Calculated properties

Formula  Symmetry  System  Functional  Remark  Result
a-GaO (atomic ratio Ga:O = 40:60)  -  iodine substituting for oxygen, avg. over sites  r2SCAN meta-GGA  the same calculation in HSE06 failed its lab check; a learned potential made the glass  (-/+) CTL above the VBM 2.94 eV
hexagonal La3CuSiSe7  P63  silicon on the copper site  r²SCAN+rVV10 with HSE06 band edges  further charges may be stable  (2+/3+) CTL above the VBM 0.38 eV; (2+/3+) CTL below the CBM 1.90 eV; (+/2+) CTL above the VBM 0.97 eV; (+/2+) CTL below the CBM 1.31 eV; (-/+) CTL above the VBM 2.00 eV; (-/+) CTL below the CBM 0.28 eV
amorphous Zr2Al2O7  -  Ag on Al's site, mean over sites  HSE06 hybrid DFT  this method failed its lab check; a learned potential made the glass  (2-/0) CTL above the VBM 2.17 eV; (2-/0) CTL below the CBM 3.10 eV
rutile SnO2  -  defect pair of a tin vacancy and a hydrogen interstitial  PBE0  v_Sn–H_i can rearrange into a lower defect  (3-/2-) CTL above the VBM 2.53 eV
O1-NiO2  P-3m1  interstitial Cu  r²SCAN+rVV10 with HSE06 band edges  further charges may be stable  (+/2+) CTL above the VBM 1.29 eV; (+/2+) CTL below the CBM 1.19 eV
rhombohedral BaSiO3  R-3m  cobalt substituting for silicon, 6c position, (x, y, z) = (0, 0, 0.38)  r²SCAN with HSE06 band edges  Its formation energy is below zero at every Fermi level, so either the crystal takes up this defect in bulk, or a competing phase that would limit it isn't listed  (-/0) CTL above the VBM 1.00 eV; (-/0) CTL below the CBM 4.31 eV; (2-/-) CTL above the VBM 2.63 eV; (2-/-) CTL below the CBM 2.68 eV; (3-/2-) CTL above the VBM 4.58 eV; (3-/2-) CTL below the CBM 0.74 eV
orthorhombic ordered Mg0.25Zn0.75O  Pmn21  nitrogen substituting for oxygen, 2a site at (0, 0.17, 0.62)  HSE06 hybrid DFT  -  (0/+) CTL above the VBM 0.37 eV; (0/+) CTL below the CBM 2.84 eV; (-/0) CTL above the VBM 1.88 eV; (-/0) CTL below the CBM 1.32 eV
alpha-quartz SiO2  P3221  defect pair of magnesium substituting for silicon and phosphorus substituting for silicon  r2SCAN meta-GGA  the host may rearrange around Mg_Si–P_Si(+2); the host may rearrange around Mg_Si–P_Si(+1)  (+/2+) CTL above the VBM -0.54 eV
tetragonal BaZrO3  I4/mcm  interstitial zirconium  DD-RSH-CAM  further charges may be stable  (3+/4+) CTL above the VBM 4.08 eV; (3+/4+) CTL below the CBM 1.74 eV; (2+/3+) CTL above the VBM 4.71 eV; (2+/3+) CTL below the CBM 1.11 eV; (0/2+) CTL above the VBM 4.91 eV; (0/2+) CTL below the CBM 0.92 eV
rhombohedral ScInO3  R-3  oxygen vacancy  r²SCAN with HSE06 band edges  further charges may be stable  (+/2+) CTL above the VBM 2.72 eV; (+/2+) CTL below the CBM 2.15 eV; (0/+) CTL above the VBM 2.82 eV; (0/+) CTL below the CBM 2.06 eV
diamond cubic Si  Fd-3m  defect pair of substitutional indium and substitutional sulfur  HSE06 hybrid DFT  -  (0/+) CTL above the VBM 0.95 eV; (0/+) CTL below the CBM 0.20 eV
pyrite-type PtP2  Pa-3  Si on P's site  DD-RSH-CAM  -  (-/0) CTL above the VBM 0.00 eV; (-/0) CTL below the CBM 1.39 eV
orthorhombic Cu2CdGeSe2S2  Fmm2  copper vacancy  r²SCAN with HSE06 band edges  -  (-/0) CTL above the VBM 0.05 eV; (-/0) CTL below the CBM 1.17 eV
tetragonal Cu6NbVTe8  P-42m  nitrogen substituting for tellurium, Wyckoff position 4n (0.25, 0.25, 0.37)  r²SCAN+rVV10 with HSE06 band edges  -  (-/0) CTL above the VBM 0.09 eV; (-/0) CTL below the CBM 1.26 eV
tetragonal ZrSiO4  I41/amd  defect pair of aluminum substituting for silicon and a hydrogen interstitial  PBE0  -  (0/+) CTL above the VBM 0.64 eV; (2-/0) CTL above the VBM 5.59 eV
a-AlMgO (atomic ratio Al:Mg:O = 28.6:14.3:57.1)  -  fluorine substituting for oxygen, avg. over sites  r2SCAN meta-GGA  the same calculation in HSE06 failed its lab check; a learned potential made the glass  (0/+) CTL above the VBM 4.24 eV; (-/0) CTL above the VBM 3.54 eV; (-/+) CTL above the VBM 3.89 eV
cubic ordered Cd0.75Zn0.25Se  P-43m  lithium substituting for cadmium  r²SCAN+rVV10 with HSE06 band edges  further charges may be stable  (-/0) CTL above the VBM 0.13 eV; (-/0) CTL below the CBM 1.57 eV
monoclinic C16H6O8Pb2  C2/m  nitrogen substituting for oxygen, Wyckoff position 8j (0.2, 0.19, 0.79)  HSE06 hybrid DFT  -  (-/0) CTL above the VBM 1.46 eV; (-/0) CTL below the CBM 1.79 eV
Cu2CdSnTe2S2  Fmm2  Al on Sn's site  HSE06 hybrid DFT  -  (-/0) CTL above the VBM 0.03 eV; (-/0) CTL below the CBM 0.53 eV
hexagonal La2O3  -  palladium substituting for lanthanum  r²SCAN with HSE06 band edges  further charges may be stable  (2+/3+) CTL above the VBM 0.83 eV; (2+/3+) CTL below the CBM 4.46 eV; (+/2+) CTL above the VBM 0.85 eV; (+/2+) CTL below the CBM 4.44 eV; (-/+) CTL above the VBM 1.49 eV; (-/+) CTL below the CBM 3.80 eV
rhombohedral Sc6TeO12  R-3  tellurium vacancy  r²SCAN with HSE06 band edges  further charges may be stable  (5-/2-) CTL above the VBM 2.72 eV; (5-/2-) CTL below the CBM 2.68 eV; (6-/5-) CTL above the VBM 2.89 eV; (6-/5-) CTL below the CBM 2.51 eV
Mg2HgTe3  Cc  Te vacancy, site 4a at 0.37 0.09 0.12  DD-RSH-CAM  further charges may be stable  (0/2+) CTL above the VBM 1.30 eV; (0/2+) CTL below the CBM 1.26 eV
2H-AlN  -  platinum substituting for aluminum  HSE06 hybrid DFT  -  (2-/-) CTL above the VBM 3.62 eV; (2-/-) CTL below the CBM 1.98 eV; (3-/2-) CTL above the VBM 4.33 eV; (3-/2-) CTL below the CBM 1.27 eV
monoclinic NaBr·2H2O  P21/c  oxygen vacancy, 4e Wyckoff site, (x, y, z) = (0.21, 0.69, 0.83)  HSE06 hybrid DFT  further charges may be stable  (0/2+) CTL above the VBM 1.18 eV; (0/2+) CTL below the CBM 4.56 eV